First-principles data

DFT-HSE06 predicts that the tin–magnesium complex (Sn_Ga–Mg_Ga) in beta-gallia (C2/m, #12) has a net magnetic moment of the defect with charge +1 of 1 Bohr magnetons and a net magnetic moment of the defect with charge 0 of 0 Bohr magnetons.
DFT-HSE06 gives the strontium–magnesium complex (Sr_Zr–Mg_Zr) in baddeleyite (zirconium oxide) (remark: the host may rearrange around Mg_Zr–Sr_Zr(-2)) a net magnetic moment of the defect with charge -2 of 0 Bohr magnetons.
DFT-HSE06 predicts that the hydrogen–vacancy complex (H_i–V_Si) in hafnium(IV) silicate (HfSiO4) (I41/amd, #141) (remark: the host may rearrange around v_Si–H_i(+1)) has a net magnetic moment of the defect with charge +1 of 0 Bohr magnetons.
DFT-HSE06 gives the vacancy–scandium complex (V_O–Sc_Hf) in ordered Hf0.5Zr0.5O2 (Pc, #7) (alloy in an ordered configuration) a net magnetic moment of the defect with charge +2 of 1 Bohr magnetons, a net magnetic moment of the defect with charge +1 of 0 Bohr magnetons, a net magnetic moment of the defect with charge 0 of 1 Bohr magnetons, a net magnetic moment of the defect with charge -1 of 0 Bohr magnetons, a net magnetic moment of the defect with charge -2 of 1 Bohr magnetons and a net magnetic moment of the defect with charge -3 of 0 Bohr magnetons.
DFT-HSE06 gives Ca on La's site next to a vacancy of Al in rhombohedral LaAlO3 (R-3c) (remark: a level of Ca_La–v_Al may be missing) a net magnetic moment of the defect with charge -4 of 0 Bohr magnetons.
DFT-HSE06 gives Y on Ti's site next to interstitial H in anatase TiO2 (I41/amd) a net magnetic moment of the defect with charge +1 of 1 Bohr magnetons and a net magnetic moment of the defect with charge 0 of 0 Bohr magnetons.
DFT-HSE06 gives the oxygen–silicon complex (O_i–Si_La) in hexagonal lanthanum(III) oxide (P-3m1, #164) (remark: the host may rearrange around Si_La–O_i(-3)) a net magnetic moment of the defect with charge -3 of 0 Bohr magnetons.
DFT-HSE06 gives silicon-site beryllium (Be_Si) in 3C-carborundum (F-43m, #216) (remark: another spin is within 0.1 eV) a net magnetic moment of the defect with charge 0 of 2 Bohr magnetons.
DFT-HSE06 gives the carbon–carbon complex (C_O–C_O) in monoclinic hafnium dioxide (remark: C_O–C_O(+4) has rearranged away from the named sites; a level of C_O–C_O may be missing) a net magnetic moment of the defect with charge +4 of 0 Bohr magnetons.
DFT-HSE06 predicts that S on O's site in bixbyite In2O3 (Ia-3) (remark: the host may rearrange around S_O(+4); S_O(+4) may not be converged) has a net magnetic moment of the defect with charge +4 of 0 Bohr magnetons.
DFT-HSE06 gives germanium-site aluminum (Al_Ge) in alpha-quartz germanium oxide (P3121, #152) a net magnetic moment of the defect with charge +1 of 2 Bohr magnetons, a net magnetic moment of the defect with charge 0 of 1 Bohr magnetons and a net magnetic moment of the defect with charge -1 of 0 Bohr magnetons.
DFT-HSE06 gives the beryllium–lithium complex (Be_i–Li_Ga) in α-gallium mononitride (remark: Li_Ga–Be_i(0) can rearrange into a lower defect; Li_Ga–Be_i(0) is lower with its parts further apart; Li_Ga–Be_i can rearrange into a lower defect) a net magnetic moment of the defect with charge 0 of 0 Bohr magnetons.
DFT-HSE06 predicts that the zinc–tellurium complex (Zn_Ga–Te_As) in zinc-blende gallium monoarsenide (F-43m, #216) has a net magnetic moment of the defect with charge 0 of 0 Bohr magnetons.
DFT-HSE06 predicts that aluminum-site gallium (Ga_Al) in sapphire (aluminium oxide) has a net magnetic moment of the defect with charge +1 of 1 Bohr magnetons and a net magnetic moment of the defect with charge 0 of 0 Bohr magnetons.
DFT-HSE06 gives N on P's site next to N on P's site in zinc-blende GaP (F-43m) a net magnetic moment of the defect with charge 0 of 0 Bohr magnetons and a net magnetic moment of the defect with charge -1 of 1 Bohr magnetons.
DFT-HSE06 gives In on Cd's site next to a vacancy of Te in zinc-blende CdTe (F-43m) a net magnetic moment of the defect with charge +3 of 0 Bohr magnetons, a net magnetic moment of the defect with charge +1 of 0 Bohr magnetons and a net magnetic moment of the defect with charge -1 of 0 Bohr magnetons.
DFT-HSE06 gives the antimony–indium complex (Sb_Sn–In_Sn) in rutile tin(IV) oxide a net magnetic moment of the defect with charge +1 of 1 Bohr magnetons and a net magnetic moment of the defect with charge 0 of 0 Bohr magnetons.
DFT-HSE06 predicts that the silicon–germanium complex (Si_Y–Ge_Y) in C-type yttrium(III) oxide has a net magnetic moment of the defect with charge +3 of 1 Bohr magnetons, a net magnetic moment of the defect with charge +2 of 0 Bohr magnetons, a net magnetic moment of the defect with charge 0 of 0 Bohr magnetons and a net magnetic moment of the defect with charge -2 of 0 Bohr magnetons.
DFT-HSE06 predicts that the fluorine–antimony complex (F_i–Sb_Ge) in diamond-cubic germanium (Fd-3m, #227) has a net magnetic moment of the defect with charge 0 of 0 Bohr magnetons.
DFT-HSE06 gives the vacancy–magnesium complex (V_Al–Mg_Al) in wurtzite aluminium nitride (P63mc, #186) (remark: Mg_Al–v_Al(+2) can rearrange into a lower defect; the host may rearrange around Mg_Al–v_Al(+2); Mg_Al–v_Al can rearrange into a lower defect) a net magnetic moment of the defect with charge +2 of 2 Bohr magnetons.
DFT-HSE06 predicts that the tin–gold complex (Sn_Si–Au_Si) in diamond cubic elemental silicon (Fd-3m, #227) has a net magnetic moment of the defect with charge 0 of 1 Bohr magnetons and a net magnetic moment of the defect with charge -1 of 0 Bohr magnetons.
DFT-HSE06 predicts that the magnesium–fluorine complex (Mg_Sc–F_O) in cubic scandium(III) oxide (Ia-3, #206) (remark: a level of F_O–Mg_Sc(-2) may be missing) has a net magnetic moment of the defect with charge -2 of 0 Bohr magnetons.
DFT-HSE06 gives the tin–tin complex (Sn_In–Sn_In) in CuAu-type In0.5Ga0.5As (alloy in an ordered configuration) (remark: Sn_In–Sn_In(+2) can rearrange into a lower defect) a net magnetic moment of the defect with charge +2 of 0 Bohr magnetons.
DFT-HSE06 gives Be on B's site next to Si on B's site in BN (F-43m) a net magnetic moment of the defect with charge 0 of 0 Bohr magnetons.